Computed values

Sc2GeSe4 (space group Fd-3m), Se on Ge's site, in the growth that favours it most by r2SCAN+rVV10 with HSE06 band edges (remark: further charges may be stable) -> defect formation energy of the 0 charge state for EF at the valence band edge 1.27 eV
RbBe2P3O10 (space group C2/c, No. 15), copper on the beryllium site, under the most favorable growth conditions for the defect by r2SCAN with HSE06 band edges -> defect formation energy of the +1 charge state for EF at the valence band edge -0.34 eV, defect formation energy of the 0 charge state for EF at the valence band edge 0.74 eV, defect formation energy of the -1 charge state for EF at the valence band edge 5.07 eV
α-germanium monotelluride (space group R3m, No. 160), sulfur on the tellurium site, under the most favorable growth conditions for the defect by r2SCAN+rVV10 with HSE06 band edges -> defect formation energy of the 0 charge state for EF at the valence band edge 0.34 eV, defect formation energy of the -1 charge state for EF at the valence band edge 1.45 eV, defect formation energy of the -2 charge state for EF at the valence band edge 2.37 eV
wurtzite InP (space group P63mc), interstitial P, in the growth that favours it most by r2SCAN+rVV10 with HSE06 band edges (remark: further charges may be stable) -> defect formation energy of the +3 charge state for EF at the valence band edge 1.98 eV, defect formation energy of the +2 charge state for EF at the valence band edge 2.07 eV, defect formation energy of the +1 charge state for EF at the valence band edge 2.08 eV, defect formation energy of the 0 charge state for EF at the valence band edge 2.75 eV, defect formation energy of the -1 charge state for EF at the valence band edge 3.95 eV
Na2HfSi2O7 (space group P-1, No. 2), sodium vacancy, 2i site, fractional coordinates 0.24, 0.39, 0.11, growth regime where this defect forms most readily by r2SCAN with HSE06 band edges (remark: further charges may be stable) -> defect formation energy of the 0 charge state for EF at the valence band edge 1.55 eV, defect formation energy of the -1 charge state for EF at the valence band edge 2.94 eV
B2CS (space group I-42d, No. 122), carbon vacancy, under the most favorable growth conditions for the defect by r2SCAN with HSE06 band edges (remark: further charges may be stable) -> defect formation energy of the +2 charge state for EF at the valence band edge 2.98 eV, defect formation energy of the +1 charge state for EF at the valence band edge 4.13 eV, defect formation energy of the 0 charge state for EF at the valence band edge 5.05 eV, defect formation energy of the -1 charge state for EF at the valence band edge 6.90 eV, defect formation energy of the -2 charge state for EF at the valence band edge 9.12 eV
Ba4Zr3O10 (space group I4/mmm, No. 139), nitrogen on the oxygen site, 4c site (0, 0.5, 0), most favorable growth conditions for this defect by r2SCAN with HSE06 band edges (remark: further charges may be stable) -> defect formation energy of the +3 charge state for EF at the valence band edge -2.51 eV, defect formation energy of the 0 charge state for EF at the valence band edge 1.88 eV, defect formation energy of the -1 charge state for EF at the valence band edge 3.86 eV
Ga2TeS2 (space group Cc, No. 9), tellurium vacancy, under the most favorable growth conditions for the defect by r2SCAN+rVV10 with HSE06 band edges (remark: further charges may be stable) -> defect formation energy of the +2 charge state for EF at the valence band edge 0.48 eV, defect formation energy of the +1 charge state for EF at the valence band edge 1.99 eV, defect formation energy of the 0 charge state for EF at the valence band edge 1.99 eV, defect formation energy of the -1 charge state for EF at the valence band edge 3.70 eV, defect formation energy of the -2 charge state for EF at the valence band edge 5.25 eV, defect formation energy of the -3 charge state for EF at the valence band edge 8.12 eV
polar orthorhombic zirconium oxide, titanium at an interstitial site, under the most favorable growth conditions for the defect by r2SCAN with HSE06 band edges (remark: further charges may be stable) -> defect formation energy of the +4 charge state for EF at the valence band edge -10.39 eV, defect formation energy of the +3 charge state for EF at the valence band edge -7.60 eV, defect formation energy of the +2 charge state for EF at the valence band edge -4.34 eV, defect formation energy of the 0 charge state for EF at the valence band edge 3.74 eV
In2Te2Se (space group Cc, No. 9), selenium on the tellurium site, Wyckoff site 4a, (x, y, z) = (0.15, 0.28, 0.9), atomic chemical potentials minimizing the defect formation energy by r2SCAN+rVV10 with HSE06 band edges -> defect formation energy of the +2 charge state for EF at the valence band edge 0.96 eV, defect formation energy of the 0 charge state for EF at the valence band edge 0.04 eV
zinc tantalate (space group Pbcn, No. 60), chlorine on the oxygen site, Wyckoff 8d, x = 0.22, y = 0.46, z = 0.57, optimal growth conditions for forming this defect by r2SCAN with HSE06 band edges (remark: further charges may be stable) -> defect formation energy of the +1 charge state for EF at the valence band edge -1.70 eV
Ta6O13(TeO3)2 (space group P6_3/m, No. 176), tellurium self-interstitial, under the most favorable growth conditions for the defect by r2SCAN+rVV10 with HSE06 band edges (remark: further charges may be stable) -> defect formation energy of the -2 charge state for EF at the valence band edge 8.54 eV
Mg2TeSe (space group I-42d), F on Te's site, in the growth that favours it most by r2SCAN+rVV10 with HSE06 band edges -> defect formation energy of the +1 charge state for EF at the valence band edge -0.29 eV, defect formation energy of the 0 charge state for EF at the valence band edge 2.17 eV, defect formation energy of the -1 charge state for EF at the valence band edge 4.79 eV, defect formation energy of the -2 charge state for EF at the valence band edge 8.50 eV
BaCaTe4 (space group P4/nbm, No. 125), antimony on the tellurium site, under the most favorable growth conditions for the defect by r2SCAN+rVV10 with HSE06 band edges -> defect formation energy of the 0 charge state for EF at the valence band edge 1.53 eV, defect formation energy of the -1 charge state for EF at the valence band edge 1.56 eV
Ga4As3P (space group P-43m, No. 215), arsenic on the phosphorus site, under the most favorable growth conditions for the defect by r2SCAN with HSE06 band edges -> defect formation energy of the 0 charge state for EF at the valence band edge -0.03 eV
Cd3O2S (space group Cc, No. 9), lithium on the cadmium site, Wyckoff site 4a, (x, y, z) = (0.06, 0.4, 0.04), atomic chemical potentials minimizing the defect formation energy by r2SCAN with HSE06 band edges -> defect formation energy of the +1 charge state for EF at the valence band edge 2.78 eV, defect formation energy of the 0 charge state for EF at the valence band edge 2.20 eV, defect formation energy of the -1 charge state for EF at the valence band edge 2.38 eV
tellurium trioxide (space group R-3c, No. 167), fluorine on the oxygen site, μi fixed by the host's decomposition phases by r2SCAN with HSE06 band edges (remark: further charges may be stable) -> defect formation energy of the +1 charge state for EF at the valence band edge -1.74 eV, defect formation energy of the 0 charge state for EF at the valence band edge 1.15 eV
α-Si3N4 (space group P31c), Zn on Si's site, site 6c at 0.09 0.83 0.29, in the growth that favours it most by r2SCAN with HSE06 band edges (remark: further charges may be stable) -> defect formation energy of the -1 charge state for EF at the valence band edge 6.12 eV, defect formation energy of the -2 charge state for EF at the valence band edge 8.09 eV
Y3GaS6 (space group Cmc2_1, No. 36), silicon on the gallium site, under the most favorable growth conditions for the defect by r2SCAN with HSE06 band edges -> defect formation energy of the +1 charge state for EF at the valence band edge -1.60 eV, defect formation energy of the -1 charge state for EF at the valence band edge 3.82 eV
O1-nickel dioxide, carbon on the oxygen site, μi fixed by the host's decomposition phases by r2SCAN+rVV10 with HSE06 band edges (remark: further charges may be stable) -> defect formation energy of the 0 charge state for EF at the valence band edge 9.75 eV, defect formation energy of the -1 charge state for EF at the valence band edge 11.56 eV, defect formation energy of the -2 charge state for EF at the valence band edge 14.81 eV
C18H6F6N2O4 (space group P2_1/c, No. 14), sulfur on the fluorine site, Wyckoff 4e, x = 0.33, y = 0.02, z = 0.72, equilibrated with the competing phases the compound would decompose into by r2SCAN+rVV10 with HSE06 band edges (remark: further charges may be stable) -> defect formation energy of the 0 charge state for EF at the valence band edge 1.81 eV, defect formation energy of the -1 charge state for EF at the valence band edge 3.64 eV
wurtzite-stannite Cu2HgGeS4 (space group Pmn21), Ge vacancy, in the growth that favours it most by r2SCAN with HSE06 band edges (remark: further charges may be stable) -> defect formation energy of the +2 charge state for EF at the valence band edge 2.42 eV, defect formation energy of the +1 charge state for EF at the valence band edge 3.02 eV, defect formation energy of the 0 charge state for EF at the valence band edge 3.12 eV, defect formation energy of the -1 charge state for EF at the valence band edge 4.08 eV, defect formation energy of the -2 charge state for EF at the valence band edge 4.95 eV, defect formation energy of the -4 charge state for EF at the valence band edge 7.42 eV
PbAs2O6 (space group P-31m, No. 162), carbon on the oxygen site, under the most favorable growth conditions for the defect by r2SCAN with HSE06 band edges (remark: further charges may be stable) -> defect formation energy of the +2 charge state for EF at the valence band edge 2.11 eV, defect formation energy of the +1 charge state for EF at the valence band edge 3.84 eV, defect formation energy of the 0 charge state for EF at the valence band edge 5.41 eV, defect formation energy of the -2 charge state for EF at the valence band edge 10.91 eV
Ag2ZnSnTe4 (space group I-4, No. 82), strontium on the silver site, 2c site (0, 0.5, 0.25), most favorable growth conditions for this defect by r2SCAN+rVV10 with HSE06 band edges -> defect formation energy of the +1 charge state for EF at the valence band edge 1.11 eV, defect formation energy of the 0 charge state for EF at the valence band edge 1.98 eV, defect formation energy of the -1 charge state for EF at the valence band edge 2.96 eV
AlSiP (space group P3m1, No. 156), carbon on the phosphorus site, Wyckoff position 1c at (2/3, 1/3, 0.42), chemical potential limit giving the lowest defect formation energy by r2SCAN with HSE06 band edges -> defect formation energy of the 0 charge state for EF at the valence band edge 1.84 eV, defect formation energy of the -1 charge state for EF at the valence band edge 1.90 eV
SrS3 (space group P-421m), F on S's site, site 4e at 0.18 0.68 0.47, in the growth that favours it most by r2SCAN with HSE06 band edges -> defect formation energy of the +1 charge state for EF at the valence band edge 1.14 eV, defect formation energy of the 0 charge state for EF at the valence band edge 1.59 eV, defect formation energy of the -1 charge state for EF at the valence band edge 2.51 eV
BaMoO3(SeO3) (space group P2_1/c, No. 14), oxygen self-interstitial, under the most favorable growth conditions for the defect by r2SCAN with HSE06 band edges -> defect formation energy of the +1 charge state for EF at the valence band edge 1.24 eV, defect formation energy of the 0 charge state for EF at the valence band edge 2.47 eV, defect formation energy of the -2 charge state for EF at the valence band edge 7.41 eV
epsilon-bismuth trioxide, tin on the bismuth site, under the most favorable growth conditions for the defect by r2SCAN with HSE06 band edges -> defect formation energy of the 0 charge state for EF at the valence band edge 1.92 eV, defect formation energy of the -1 charge state for EF at the valence band edge 3.53 eV
rhombohedral BiAlO3 (space group R3c), Sn on Bi's site, in the growth that favours it most by r2SCAN with HSE06 band edges -> defect formation energy of the 0 charge state for EF at the valence band edge 2.29 eV, defect formation energy of the -1 charge state for EF at the valence band edge 4.52 eV
cuprous sulfide (space group P4_32_12, No. 96), erbium on the copper site, under the most favorable growth conditions for the defect by r2SCAN with HSE06 band edges (remark: further charges may be stable) -> defect formation energy of the +2 charge state for EF at the valence band edge 1.04 eV, defect formation energy of the +1 charge state for EF at the valence band edge 2.60 eV, defect formation energy of the 0 charge state for EF at the valence band edge 3.98 eV
thorium nitride fluoride (space group R-3m, No. 166), hydrogen at an interstitial site, under the most favorable growth conditions for the defect by r2SCAN with HSE06 band edges (remark: further charges may be stable) -> defect formation energy of the +1 charge state for EF at the valence band edge -0.36 eV, defect formation energy of the -1 charge state for EF at the valence band edge 2.98 eV
Zn4TeSe3 (space group R3m, No. 160), selenium self-interstitial, under the most favorable growth conditions for the defect by r2SCAN+rVV10 with HSE06 band edges (remark: further charges may be stable) -> defect formation energy of the 0 charge state for EF at the valence band edge 2.72 eV, defect formation energy of the -2 charge state for EF at the valence band edge 5.88 eV